Formula & Space group & Functional & Result \\
\hline
iron orthotantalate & Pbcn, no. 60 & r2SCAN+U & energy above hull 10 meV/atom; density 7.53 g/cm³; formation energy with spin-orbit coupling -2.579 eV/atom \\
Mg2Cu3P & R-3m, no. 166 & r2SCAN-L & density of states within about 0.2 eV of the Fermi level 0.263 states/eV per atom \\
NaBaAgVSe4 & I-4, no. 82 & PET-OMat-S (machine-learned potential) & formation energy -0.96 eV/atom \\
ordered AlP0.125As0.625Sb0.25 & R3m, no. 160 & PET-OMat-S (machine-learned potential) & elastic constant C44 32.54 GPa; Poisson's ratio (Hill average) 0.257; Vickers hardness (empirical estimate) 5.523 GPa; longitudinal speed of sound in a polycrystal 5.553 km/s; transverse speed of sound in a polycrystal 3.176 km/s; elastic Debye temperature 360.5 K \\